| Compound | Space group | Case | Method | Remark | Result |
|---|---|---|---|---|---|
| TiNb3Al2C2 | P3m1 | - | r²SCAN | - | principal component of the electric field gradient at the titanium site 2.09 ×10²¹ V/m²; η$_Q$(Ti) 0.00; size of the Ti NMR quadrupolar coupling C$_Q$ 12.5 MHz; highest zero-field quadrupole resonance frequency of the Ti nuclei 2.68 MHz |
| TiPdSb | No. 62 | - | r²SCAN | - | principal component of the electric field gradient at the titanium site -2.12 ×10²¹ V/m²; η$_Q$(Ti) 0.52; size of the Ti NMR quadrupolar coupling C$_Q$ 12.7 MHz; highest zero-field quadrupole resonance frequency of the Ti nuclei 2.64 MHz; principal component of the electric field gradient at the palladium site -0.93 ×10²¹ V/m²; η$_Q$(Pd) 0.95 |
| BaRuIn$_2$Ga | No. 123 | - | r²SCAN | - | mean Bader basin volume V$_{Bader}$ of Ba 29.2 Å³; mean Bader basin volume V$_{Bader}$ of Ru 22.8 Å³; mean Bader basin volume V$_{Bader}$ of In 27.5 Å³; mean Bader basin volume V$_{Bader}$ of Ga 23.4 Å³ |
| Ba$_2$MgIn$_2$P$_4$ | No. 12 | - | r2SCAN+rVV10 | - | In–P nearest-neighbor distance 2.50 Å; Mg–P nearest-neighbor distance 2.73 Å; Ba–P nearest-neighbor distance 3.31 Å |
| Mg$_2$In$_3$TiS$_8$ | No. 166 | - | r²SCAN | - | magnetic Curie temperature 7.5 K; magnetic ordering temperature in the mean-field approximation 11 K; Curie–Weiss θ 11 K; magnon bandwidth W 12 meV; spin-wave exchange stiffness D 39 meV Å²; micromagnetic exchange stiffness 0.05 pJ/m |
| Ac$_2$GeI$_2$ | No. 164 | - | r2SCAN+rVV10 shifted to the HSE06 gap | - | refractive index for 589 nm light polarised normal to the c axis 2.16; refractive index n$_c$ at 589 nm 3.03 |
| SrIn2SnO6 | R-3 | - | GGA-PBEsol | - | cell volume per atom 15.5 Å3/atom |
| NpZr$_3$N$_6$ | No. 148 | - | r²SCAN | - | elastic stiffness constant C$_{11}$ 341 GPa; elastic stiffness constant C$_{12}$ 137 GPa; elastic stiffness constant C$_{13}$ 159 GPa; elastic stiffness constant C$_{33}$ 307 GPa; elastic stiffness constant C$_{44}$ 78.4 GPa; elastic stiffness constant C$_{14}$ -5.6 GPa |
| FeIr$_3$ | No. 139 | - | LDA | - | computed band gap E$_g$ 0.00 eV |
| Ir2ZnGa | P4/mmm | neutral Zn-on-Ga antisite, 32-atom cell | rev-vdW-DF2 | - | density of states N(E) averaged over approximately E$_F$ ± 0.4 eV 0.353 states/eV per atom |
| Mg$_3$IrIn | No. 11 | - | r²SCAN | - | maximum ρλ over the transport axes 23.1 ×10⁻¹⁶ Ω m² |
| ZrPt$_4$In | No. 63 | - | r²SCAN | - | principal component of the electric field gradient at the zirconium site 3.40 ×10²¹ V/m²; η$_Q$(Zr) 0.97; size of the Zr NMR quadrupolar coupling C$_Q$ 14.5 MHz; highest zero-field quadrupole resonance frequency of the Zr nuclei 3.84 MHz; principal component of the electric field gradient at the indium site -17.1 ×10²¹ V/m²; η$_Q$(In) 0.19 |
| Er2Pt on AlN(0001) | - | - | r²SCAN | - | interface energy E$_{int}$ 1.26 J/m² |
| Ni$_6$ZnAl$_8$ | No. 148 | - | r²SCAN | - | plasma frequency ω$_p$ 4.95 eV; root-mean-square Fermi velocity 6.91 ×10⁵ m/s; resistivity–mean free path product (ρλ) 14.7 ×10⁻¹⁶ Ω m²; minimum plasma frequency 4.28 eV; maximum Drude plasma frequency 5.26 eV; best-axis ρλ 13.1 ×10⁻¹⁶ Ω m² |
| Nb$_{0.722}$Ta$_{0.278}$S$_3$ | No. 11 | random substitutional alloy | r2SCAN+rVV10 | - | mixing energy -2.7 meV/atom; symmetric Margules parameter W -0.053 eV per shared site; mass per unit volume 4.71 g/cm3; volume expansion relative to Vegard's rule 0.1 % |
| Bi2ZnTiO6 | P1 | - | r2SCAN+D4 | - | energy above the convex hull of competing phases 100 meV/atom |
| CaMnSb2 | P4/nmm | - | GGA-PBEsol | - | resistivity at 300 K with current parallel to a 24 micro-ohm cm; electrical resistivity along the c axis at 300 K 2400 micro-ohm cm |
| spinel zinc gallium oxide | No. 227 | - | r²SCAN | no self-trapped carrier was found | electron self-trapping energy 0.00 eV |
| ZnHfTeO6 | P-31c | - | r²SCAN | - | electron DOS mass m$_{de}$ 0.41 m₀; CB effective density of states at 300 K 6.6e+18 cm^-3; gap to the next-higher conduction band 0.72 eV; effective mass of a hole (m*$_h$) 4.6 m₀; valence-band density-of-states effective mass 15 m₀; effective density of states for holes at T = 300 K 1.5e+21 cm^-3 |
| Sr4S3 | I-43m | - | r²SCAN | - | magnetic moment 0.00 μ_B/atom |
| W$_3$Se$_2$S$_4$ | No. 187 | - | r2SCAN+rVV10 | - | W–S nearest-neighbor distance 2.42 Å; W–Se nearest-neighbor distance 2.51 Å |
| zinc-blende InP | F-43m | Cd on In's site next to interstitial H | HSE06 | shallow levels aren't counted | stable charge state for all Fermi levels in the gap 0 e |
| C10H21NO7Zn | P-1 | - | r2SCAN+rVV10 | - | mean Bader basin volume V$_{Bader}$ of N 8.5 Å³; mean Bader basin volume V$_{Bader}$ of H 5.5 Å³; mean Bader basin volume V$_{Bader}$ of Zn 9.8 Å³; mean Bader basin volume V$_{Bader}$ of C 7.5 Å³; mean Bader basin volume V$_{Bader}$ of O 15.4 Å³ |
| Si3N4 | - | S migration by the interstitial mechanism, β-phase, charge -2 | CCSD(T) embedded in RPA+ | this method missed its lab check | E$_m$ along [0 0 1] 0.07 eV |
| Ca$_5$Se$_2$I$_6$ | No. 12 | - | LDA | doubtful: it includes the strain energy of another functional's geometry | formation energy per atom -1.94 eV atom⁻¹ |
| VPd$_4$Al | No. 123 | - | r2SCAN+SOC | - | V orbital moment for magnetization along the c axis -0.007 μ_B |
| Sr$_5$Be$_{10}$Sc$_4$O$_{21}$ | No. 44 | - | r²SCAN | - | mass per unit volume 4.02 g/cm3; energy above the convex hull of competing phases 145 meV/atom; cohesion energy 6.13 eV atom⁻¹ |
| Fr$_2$Na$_3$Br$_5$ | No. 12 | - | r²SCAN | - | unit-cell edge length a 16.23 Å; lattice parameter b 4.707 Å; cell length c 11.53 Å |
| C10H10Br2Cl6N2Sn | P21/c | - | r2SCAN+rVV10 | - | number of 5p electrons per tin atom in filled states 1.1; centre of gravity of the occupied Sn 5p states with respect to the top of the valence band -2.94 eV; number of 2p electrons per carbon atom in filled states 2.8; centre of gravity of the occupied C 2p states with respect to the top of the valence band -4.68 eV; number of 4p electrons per bromine atom in filled states 4.9; centre of gravity of the occupied Br 4p states with respect to the top of the valence band -1.99 eV |
| Ta$_3$MoCo$_2$B$_4$ | No. 25 | - | r²SCAN | - | formation energy per atom -0.65 eV atom⁻¹ |
| Ni$_4$RhAl$_5$ | No. 123 | - | r²SCAN | - | CIE 1976 lightness 68; a* coordinate in CIELAB color space 5; yellowness (b*) -5; colour coordinate C* (CIELAB) 7 |
| Heusler Co2MnGa | Fm-3m | (111) surface, ending in half a plane of Mn over Co | r²SCAN | - | E$_{vac}$ − E$_F$ 4.07 eV |